- orthorhombic MgP2 (Pna2_1): PET-OMAD-S (machine-learned potential) lowest zone-center optical phonon frequency (negative if imaginary) 67.22 cm⁻¹, mean linear expansion coefficient α at 300 K 2.303 ×10⁻⁶ K⁻¹, heat-capacity-weighted average of the mode Grüneisen parameters at 300 K 0.241, heat capacity C_p at 300 K 64.32 J/(mol K), entropy at 298.15 K 74.94 J/(mol K)
- cubic InB3N4 (P-43m): PET-OMAD-S (machine-learned potential) lowest zone-center optical phonon frequency (negative if imaginary) 279.7 cm⁻¹, mean linear expansion coefficient α at 300 K 4.804 ×10⁻⁶ K⁻¹, heat-capacity-weighted average of the mode Grüneisen parameters at 300 K 1.362, heat capacity C_p at 300 K 110.88 J/(mol K), entropy at 298.15 K 77.128 J/(mol K)
- Cu3Au-type VIr3: DFT-PBEsol lowest zone-center optical phonon frequency (negative if imaginary) 124.2 cm⁻¹, mean linear expansion coefficient α at 300 K 6.598 ×10⁻⁶ K⁻¹, heat-capacity-weighted average of the mode Grüneisen parameters at 300 K 2.426, heat capacity C_p at 300 K 97.40 J/(mol K), entropy at 298.15 K 130.48 J/(mol K)
- cubic TaNbWMo (F-43m): DFT (r2SCAN) lowest zone-center optical phonon frequency (negative if imaginary) 173.3 cm⁻¹, mean linear expansion coefficient α at 300 K 5.579 ×10⁻⁶ K⁻¹, heat-capacity-weighted average of the mode Grüneisen parameters at 300 K 1.708, heat capacity C_p at 300 K 96.64 J/(mol K), entropy at 298.15 K 128.20 J/(mol K)
- hexagonal CaPd5 (P6/mmm): DFT-PBEsol lowest zone-center optical phonon frequency (negative if imaginary) 53.30 cm⁻¹, mean linear expansion coefficient α at 300 K 10.03 ×10⁻⁶ K⁻¹, heat-capacity-weighted average of the mode Grüneisen parameters at 300 K 1.772, heat capacity C_p at 300 K 148.92 J/(mol K), entropy at 298.15 K 230.34 J/(mol K)
- tetragonal LiNi2P2 (I4/mmm): DFT-PBEsol lowest zone-center optical phonon frequency (negative if imaginary) 165.9 cm⁻¹, mean linear expansion coefficient α at 300 K 11.83 ×10⁻⁶ K⁻¹, heat-capacity-weighted average of the mode Grüneisen parameters at 300 K 1.612, heat capacity C_p at 300 K 112.65 J/(mol K), entropy at 298.15 K 123.55 J/(mol K)
- SnHf2SiO8 (C2/m): DFT (r2SCAN) lowest zone-center optical phonon frequency (negative if imaginary) 72.07 cm⁻¹, mean linear expansion coefficient α at 300 K 4.174 ×10⁻⁶ K⁻¹, heat-capacity-weighted average of the mode Grüneisen parameters at 300 K 1.071, heat capacity C_p at 300 K 217.0 J/(mol K), entropy at 298.15 K 198.0 J/(mol K)
- tetragonal MoSi2C3 (I-4m2): DFT-PBEsol lowest zone-center optical phonon frequency (negative if imaginary) 159.9 cm⁻¹, mean linear expansion coefficient α at 300 K 0.661 ×10⁻⁶ K⁻¹, heat-capacity-weighted average of the mode Grüneisen parameters at 300 K 0.175, heat capacity C_p at 300 K 99.84 J/(mol K), entropy at 298.15 K 92.28 J/(mol K)
- orthorhombic copper(III) oxide (Cu2O3) (Fdd2): DFT (r2SCAN) lowest zone-center optical phonon frequency (negative if imaginary) 153.1 cm⁻¹, mean linear expansion coefficient α at 300 K 5.814 ×10⁻⁶ K⁻¹, heat-capacity-weighted average of the mode Grüneisen parameters at 300 K 0.552, heat capacity C_p at 300 K 92.05 J/(mol K), entropy at 298.15 K 85.65 J/(mol K)
- Y2PtAu (Fm-3m): DFT-PBEsol lowest zone-center optical phonon frequency (negative if imaginary) 43.77 cm⁻¹, mean linear expansion coefficient α at 300 K 13.93 ×10⁻⁶ K⁻¹, heat-capacity-weighted average of the mode Grüneisen parameters at 300 K 2.366, heat capacity C_p at 300 K 102.48 J/(mol K), entropy at 298.15 K 199.60 J/(mol K)
- monoclinic TaAl (P2_1/m): PET-OMAD-S (machine-learned potential) lowest zone-center optical phonon frequency (negative if imaginary) 110.5 cm⁻¹, mean linear expansion coefficient α at 300 K 7.686 ×10⁻⁶ K⁻¹, heat-capacity-weighted average of the mode Grüneisen parameters at 300 K 1.547, heat capacity C_p at 300 K 45.60 J/(mol K), entropy at 298.15 K 58.34 J/(mol K); vs experimental value: TaAl (phase not stated): linear thermal expansion coefficient = 11.43 10⁻⁶/K
- antiperovskite Sc3TlC: DFT-PBEsol lowest zone-center optical phonon frequency (negative if imaginary) 117.4 cm⁻¹, mean linear expansion coefficient α at 300 K 8.336 ×10⁻⁶ K⁻¹, heat-capacity-weighted average of the mode Grüneisen parameters at 300 K 1.339, heat capacity C_p at 300 K 109.60 J/(mol K), entropy at 298.15 K 138.50 J/(mol K)